compound & symmetry & functional & result \\
\hline
AuPt8Sr3 & R3m & r2SCAN meta-GGA & closest Pt–Pt contact distance 2.70 Å; NN Sr–Pt separation 3.08 Å; NN Pt–Au separation 3.09 Å \\
Cr2AlGaO6 & R3 & r2SCAN+U & NN Al–O separation 1.86 Å; NN Ga–O separation 1.91 Å; NN Cr–O separation 1.98 Å \\
CaPd2Ag & P4/mmm & r2SCAN meta-GGA & NN Ca–Pd separation 2.89 Å; NN Pd–Ag separation 2.89 Å \\
SnPdLi4 & Cmcm & r2SCAN meta-GGA & closest Li–Li contact distance 2.60 Å; NN Pd–Sn separation 2.68 Å \\
Pr4LiGe4 & Pnma & r2SCAN meta-GGA & closest Ge–Ge contact distance 2.54 Å; NN Li–Ge separation 2.81 Å; NN Pr–Ge separation 3.00 Å \\
LiP7 & I41/acd & r2SCAN meta-GGA & closest P–P contact distance 2.20 Å; NN Li–P separation 2.67 Å \\
Ga4ZnCu3La2 & P-4m2 & r2SCAN meta-GGA & NN Cu–Ga separation 2.45 Å; NN Zn–Ga separation 2.53 Å; NN La–Ga separation 3.24 Å \\
C32H36Cl2N4O4Ru & P-1 & r2SCAN+rVV10 & NN H–Cl separation 2.11 Å \\